Calculated properties

Within r2SCAN, Pd3Zn (Pm-3m, no. 221) is found to have a volume of the unit cell (4 atoms) of 58.08 Å³.

Within r2SCAN, Ra4TiO6 (C2/m) is found to have a volume of the unit cell of 840.4 Å³ and a number of formula units Z of 4.

Within revTPSS, beta-Sn (I4_1/amd, no. 141) is found to have a volume of the unit cell (4 atoms) of 106.3 Å³ and a volume per atom of 26.57 Å³.

NbTiCN (P3m1, no. 156) was studied in r2SCAN, where its volume of the unit cell (4 atoms) equals 43.39 Å³.

Within r2SCAN+U, Fe7CrW12O48 (R3, no. 146) is found to have a volume of the unit cell (hexagonal axes, Z = 3) of 3539 Å³.

Li4Mn2Sb3 (Cc) was studied in r2SCAN, where its volume of the unit cell (36 atoms) equals 812.9 Å³.

Rb4OBr2 (I4/mmm, no. 139) was studied in SevenNet-0 (machine-learned potential), where its volume of the unit cell equals 533.2 Å³, its number of formula units Z equals 2 and its volume per atom equals 38.09 Å³.

ordered Sn0.2Ge0.2Si0.6 (R3m, no. 160) was studied in PBEsol, where its volume of the unit cell (hexagonal axes) equals 695.3 Å³ and its number of atoms in the cell equals 30.

LiBF4 (Cmcm, no. 63) was studied in HSE06, where its volume of the unit cell equals 256.3 Å³ and its number of atoms in the cell equals 24.

Sc3S2 (R-3m, no. 166) was studied in PBEsol, where its volume of the unit cell (hexagonal axes) equals 283.1 Å³ and its number of atoms in the cell equals 15.

ZnInCd3 (Cm, no. 8) was studied in HSE06, where its volume of the unit cell equals 236.7 Å³, its number of formula units Z equals 2 and its volume per atom equals 23.67 Å³.

Within PET-OMat-S (machine-learned potential), Sc4Ru3Rh (Fmmm, no. 69) is found to have a volume of the unit cell (Z = 4) of 531.3 Å³ and a volume per atom of 16.60 Å³.